| Crystal | Space group | Functional | Remark | Result |
|---|---|---|---|---|
| MnFe2S4 | I-4 | r²SCAN | - | total spin moment 5.00 μB per formula unit |
| hafnium germanide (Hf₃Ge₂) | P4/mbm, no. 127 | PBE | - | total magnetic moment 0.00 μB per formula unit |
| gallium aluminum nitride (GaAlN₂) | P3m1, no. 156 | HSE06 | - | total spin moment per formula unit 0.00 μB |
| Sc-Zr compound Sc₃Zr | Imm2, no. 44 | r²SCAN | - | magnetic moment 1.0 μB/formula unit |
| Mg₂Mn₂S₃Se | R3m, no. 160 | PBEsol | not the ground state | M_tot per f.u. 10.0 Bohr magnetons |
| cesium potassium gold antimonide (CsK₂Au₃Sb₂) | R3̄m, no. 166 | r2SCAN+rVV10 | - | magnetic moment 0.00 μB per formula unit |
| V-Ni compound VNi₂ | Cmcm, no. 63 | LDA | - | net magnetic moment 0.38 μB/formula unit |
| manganese iron germanide (MnFe₂Ge) | Fm3̄m, no. 225 | PBEsol+SOC | other calculations of this phase find no net moment | M_tot per f.u. 3.01 Bohr magnetons |
| SrAg₂SiSe₄ | I222, no. 23 | r²SCAN | - | total magnetic moment 0.00 μB per formula unit |
| gallium americium chloride (Ga₂AmCl₈) | P2/c, no. 13 | r2SCAN+rVV10 | - | total magnetic moment 7.00 μB/formula unit |
| CaYTe2 | P4/mmm | r2SCAN+rVV10 | - | net moment per formula unit 0.00 μB |
| BiSbS | C2/m, no. 12 | r²SCAN | - | magnetic moment 0.00 μB/formula unit |